DFT results

Crystal; Space group; Case; Theory; Upper cut-off frequency enclosing 50% of the integrated spectral thermal conductivity κ(ω) [cm⁻¹]; Upper cut-off frequency enclosing 90% of the integrated spectral thermal conductivity κ(ω) [cm⁻¹]
Ta2Pd3S8; Pbam; T/K = 300; r²SCAN; 48; 121
Ba2MnNbO6; I4/mmm; T/K = 300; r2SCAN+U; 79; 266
Al5As2PSe3; Pmm2; T/K = 300; r²SCAN; 56; 134
NiTe6O13; R-3; at 300 K; r2SCAN+U; 34; 131
indium(II) sulfide; P6_3/mmc; T/K = 300; r2SCAN+rVV10; 48; 91
YMgScSe4; Imma; at 300 K; r2SCAN+rVV10; 35; 99
K2SnSe3; P-1; T/K = 300; r2SCAN+rVV10; 24; 79
matlockite-type strontium bromide fluoride; P4/nmm; T/K = 300; r²SCAN; 69; 145
MgNiF4; I4_1md; T/K = 600; r2SCAN+U; 102; 257
AgMgRhF6; P-31c; T/K = 600; r²SCAN; 51; 218
CrB-type vanadium monoboride; -; T/K = 300; r²SCAN; 174; 272
NaVO2F2; P2_1; T/K = 300; r²SCAN; 91; 685
CaMn3O(PO4)3; P2_1/m; T/K = 300; r2SCAN+U; 77; 370
CaCu3Ga2Ta2O12; Pn-3; T/K = 300; r²SCAN; 63; 155
K2SiAs2; Ibam; at 300 K; r2SCAN+rVV10; 41; 169
Mn3Ga2O8; C2/m; T/K = 600; r2SCAN+U; 76; 282
RbGdW2O8; C2/c; T/K = 300; r²SCAN; 52; 298
SrBOF3; P2_1/c; T/K = 600; r²SCAN; 139; 876
wurtzite boron monoarsenide; P6_3mc; T/K = 600; r²SCAN; 181; 246
Ba2Y2O5; C2/m; T/K = 600; r²SCAN; 51; 202
Ba2SrSi6O12N2; P-3; T/K = 300; r²SCAN; 59; 460
Ba3AlS4Br; Pnma; T/K = 300; r2SCAN+rVV10; 33; 88
SmBS3; Pna2_1; T/K = 300; r²SCAN; 38; 91
AcTiAsO2; Cmcm; T/K = 600; r²SCAN; 62; 330
PtSO4; P42/m; at 600 K; r²SCAN; 57; 147
Ca2HfZrO6; P2_1/c; T/K = 600; r²SCAN; 64; 299
Sr2CaTe3; Immm; T/K = 600; r2SCAN+rVV10; 50; 90
Na3Li3Cr2F12; Ia-3d; at 300 K; r2SCAN+U; 47; 433
β′-lithium nickel phosphate; -; T/K = 300; r2SCAN+U; 97; 205
CrVO4-type titanium(III) orthophosphate; Cmcm; T/K = 300; r2SCAN+U; 104; 241
Ag4Ni3Sb2O10; C2/m; T/K = 300; r2SCAN+U; 48; 186
BaMn2O3; Immm; at 600 K; r2SCAN+U; 64; 281